Simulation summary

r2SCAN meta-GGA predicts that CaMgPd2Ga2 (P-3m1) has a volume of 19 Å³/atom.
DFT (PBEsol) gives BeCu₂SnTe₄ (I-4) (under uniaxial strain of -1.6% in the [100] direction) a volume of 26 Å³/atom.
r2SCAN meta-GGA gives Sr₂NbO₄ (I4/mmm) (P = 10 GPa) a volume of 14 Å³/atom.
PET-OMAD-S (machine-learned potential) gives Cs₂Cu₂ZrTe₄ (P1) a volume of 33 Å³/atom.
r2SCAN meta-GGA gives Sc₃Pd₂CuIn₃ (P-62m) a volume of 19 Å³/atom.
r2SCAN meta-GGA predicts that Bi₂Ge₂O₇ (C2/m) (P = 12 GPa) has a volume of 12 Å³/atom.
r2SCAN meta-GGA gives Fe₅GaAl₄ (P4/mmm) a volume of 13 Å³/atom.
r2SCAN meta-GGA gives AlTi₃S₆ (C2/c) a volume of 18 Å³/atom.